First-principles data

compound & symmetry & method & result \\
\hline
NiPtV & Imm2 & PET-OMat-S (machine-learned potential) & conventional cell volume (6 atoms) 78.57 Å³ \\
GaTi$_{6}$Zn & Pm$\bar{3}$ & SevenNet-0 (machine-learned potential) & conventional cell volume 129.3 Å³; number of formula units Z 1; volume per atom 16.16 Å³ \\
Pb$_{3}$S$_{4}$SeZn$_{2}$ & R3m & PBE & conventional cell volume (hexagonal axes, Z = 3) 776.2 Å³ \\
Hf$_{3}$OPb & Cmcm & PBEsol & conventional cell volume (Z = 4) 355.2 Å³ \\
2H ε-GaSe & - & PBE+D3(BJ) & conventional cell volume 195.4 Å³; number of atoms in the cell 8 \\
ordered Zr$_{0.5}$Ti$_{0.5}$PdCuAl & P$\bar{4}$m2 & MS-PBEl & conventional cell volume 120.4 Å³; number of atoms in the cell 8 \\
S & C2/m & r2SCAN+D3(BJ) & conventional cell volume (16 atoms) 378.2 Å³ \\
LaLiO$_{6}$TaY & Pc & r2SCAN & conventional cell volume 248.4 Å³; number of formula units Z 2 \\
Bi$_{2}$GeSb$_{2}$Se$_{7}$ & P$\bar{3}$m1 & LDA & conventional cell volume (12 atoms) 305.8 Å³ \\
AlPd$_{2}$Pt & P4/mmm & PBEsol & conventional cell volume (Z = 1) 57.32 Å³ \\
Co$_{6}$Pd & C2/m & PBEsol & conventional cell volume (Z = 2) 155.3 Å³; volume per atom 11.09 Å³ \\
NiRh$_{3}$Sn$_{4}$Sr$_{2}$ & P$\bar{4}$m2 & r2SCAN & conventional cell volume 220.3 Å³; number of atoms in the cell 10 \\